BeO (P42/mnm)
functional: r²SCAN+rVV10
formation energy: -3.00 eV/atom
expt.: BeO (P63mc): formation enthalpy -599 kJ/mol (298 K)

CrMn12Ni3Si26 (P1)
functional: r²SCAN
formation energy: -0.20 eV/atom

Zr6CuAs2 (P-62m)
functional: r²SCAN
formation energy: -0.74 eV/atom

Bi2Nb3S6 (P-62m)
functional: GGA-PBEsol
formation energy: -1.00 eV/atom

ordered Sr3Sn0.5Ge0.5O (Pmma), Pmma atomic arrangement with 33% mixed pairs
functional: SevenNet-l3i5 (machine-learned potential)
formation energy: -1.47 eV/atom

YCoH3 (Cmcm)
functional: GGA-PBE
formation energy: -0.48 eV/atom

CsPrCdTe3 (Cmcm)
functional: r²SCAN+rVV10
formation energy: -1.32 eV/atom

Mg8SiTe (P4mm)
functional: r²SCAN
formation energy: -0.02 eV/atom